{"formula": "MgCdTe2", "sg": "Pmn2_1", "xc": "r2SCAN+rVV10", "conventional cell volume (8 atoms) [Å³]": 272.0, "volume per atom [Å³]": 34.00}
{"formula": "Zr2Fe3Ni", "sg": "R-3m", "xc": "r²SCAN", "cell volume V (hexagonal axes, Z = 3) [Å³]": 261.2}
{"formula": "LaBiO2Br2", "sg": "P2_1/m", "xc": "r2SCAN+D4", "unit-cell volume [Å³]": 260.2, "number of atoms in the cell": 12}
{"formula": "iron diboride (FeB2)", "sg": "P6/mmm", "xc": "GGA-PBEsol", "conventional cell volume (Z = 1) [Å³]": 21.16}
{"formula": "K3NaCu4Mo4N8", "sg": "I-4m2", "xc": "GGA-PBE", "conventional cell volume [Å³]": 660.7, "number of atoms in the cell": 40}
{"formula": "CSi3", "sg": "P-4m2", "xc": "PET-OMat-S (machine-learned potential)", "unit cell volume (Z = 1) [Å³]": 59.57}
{"formula": "In4Te2SeS", "sg": "Fmm2", "xc": "DFT-LDA", "unit cell volume (32 atoms) [Å³]": 887.4}
{"formula": "ZrHfRu2", "sg": "Fm-3m", "xc": "GGA-PBEsol", "conventional cell volume (16 atoms) [Å³]": 267.3}
{"formula": "MgHfN2", "sg": "I41/amd", "xc": "WC", "unit cell volume (Z = 4) [Å³]": 178.3}
{"formula": "hexagonal germania", "xc": "SevenNet-0 (machine-learned potential)", "cell volume V [Å³]": 128.9, "number of formula units Z": 3}
{"formula": "HgAl2Te4", "sg": "I-4", "xc": "r²SCAN", "volume of the unit cell [Å³]": 461.2, "number of atoms in the cell": 14}
{"formula": "lanthanum fluoride (LaF3)", "sg": "P6_3/mmc", "xc": "r²SCAN", "unit cell volume (Z = 2) [Å³]": 110.0, "volume per atom [Å³]": 13.75}